First-principles data

At the r2SCAN meta-GGA level, the (001) Er2O4Sr surface (space group Pnma, orthorhombic) (O termination above O and Sr) shows an outward relaxation of surface O atoms relative to the slab center of -0.20 Å.